DFT results

Within r2SCAN+rVV10, NaCaHO in P4/nmm, No. 129 is found to have a total magnetic moment per formula unit of 0.00 μB. Within r2SCAN, HfTe in P-6m2, No. 187 is found to have a magnetic moment per formula unit of 0.00 μB. Within PBEsol, RhCo3Pt2 in P2/m, No. 10 (remark: another spin order may be lower) is found to have a magnetic moment of 6.82 μB/formula unit. Within LAK, CoAu in P4/mmm, No. 123 (remark: another spin order may be lower) is found to have a total spin moment of 1.95 μB/formula unit. Within PBE0, Lu3Al5O12 garnet is found to have a net magnetic moment of 0.00 μB/formula unit. KY4Th3As6Te2 in P63/mmc was studied in r2SCAN, where its net moment per formula unit equals 0.00 μB. Within r2SCAN+rVV10, TiSn9O20 in C2/m, No. 12 is found to have a magnetic moment of 0.00 μB/formula unit. kotoite-type Cd3(BO3)2 was studied in HSE06, where its magnetic moment equals 0.00 μB/formula unit. Within r2SCAN, Rh3Ge7 in Im-3m, No. 229 is found to have a magnetic moment of 0.00 μB per formula unit. La3AgGeSe7 in P6_3, No. 173 was studied in HSE06, where its magnetic moment per formula unit equals 0.00 μB. Within r2SCAN, Tl2PuTa3O12 in R-3m, No. 166 is found to have a magnetic moment per formula unit of 0.00 μB. Within r2SCAN, Mn5Cr3Co4Ge4 in P-43m (remark: another spin order may be lower) is found to have a total magnetic moment of 30.81 μB per formula unit. Er11Au3 in P2_1/m, No. 11 was studied in r2SCAN (remark: 4f moments left out; the magnetic order is undecided), where its net magnetic moment equals 1.37 μB/formula unit. Within revPBE, perovskite KCoF3 (remark: in its own antiferromagnetic order) is found to have a magnetic moment of 0.00 μB per formula unit. Within rVV10, alpha-Fe2O3 in R-3c, No. 167 (remark: in its own antiferromagnetic order) is found to have a magnetic moment per formula unit of 0.00 μB. Within r2SCAN+rVV10, BiPoI in P3m1, No. 156 is found to have a magnetic moment per formula unit of 0.00 μB. monoclinic Y4Al2O9 was studied in r2SCAN, where its magnetic moment equals 0.00 μB/formula unit. TaCo4Au in F-43m, No. 216 was studied in PBEsol (remark: doubtful), where its net magnetic moment equals 2.83 μB per formula unit. Within r2SCAN+rVV10, AgCo3CuAl3 in P4mm, No. 99 (remark: another spin order may be lower) is found to have a total magnetization of 4.40 μB per formula unit. Within PBEsol+SOC, MnSn in P6/mmm, No. 191 (remark: other calculations of this phase find no net moment) is found to have a total magnetization of 2.25 μB per formula unit. Within r2SCAN+rVV10, Hf4ON in P2/m, No. 10 is found to have a net magnetic moment per f.u. of 0.00 μB. ThIr2Si2 in I4/mmm was studied in r2SCAN, where its magnetic moment per formula unit equals 0.00 μB. CrAu5 in C2/m, No. 12 was studied in BEEF-vdW, where its magnetic moment equals 0.00 μB/formula unit. Within r2SCAN, Fe17Ni12 in I-43m, No. 217 is found to have a net magnetic moment per f.u. of 57.76 μB. Hf4PdAl in I422 was studied in r2SCAN+rVV10, where its net magnetic moment equals 0.00 μB/formula unit. Within HSE06, SmNi2B2C in I4/mmm, No. 139 (remark: other calculations of this phase find no net moment) is found to have a total spin moment of 4.64 μB per formula unit. Within r2SCAN+rVV10, Ni6Al2B in Fm-3m, No. 225 is found to have a magnetic moment per formula unit of 0.00 μB. MgV4O5 in C2/m, No. 12 was studied in r2SCAN+U, where its magnetic moment equals 0.00 μB/formula unit. ZnSn2Cl6 in R3 was studied in r2SCAN+rVV10, where its magnetic moment equals 0.00 μB/formula unit. Within HSEsol, elpasolite Cs2NaInBr6 is found to have a magnetic moment per formula unit of 0.00 μB. CoNiB2 in Pmc2_1, No. 26 was studied in r2SCAN, where its net moment equals 0.00 μB/formula unit. Within revPBE, Sc2Co2N3Cl3 in P-6m2 (remark: not the ground state) is found to have a total spin moment of 4.13 μB/formula unit.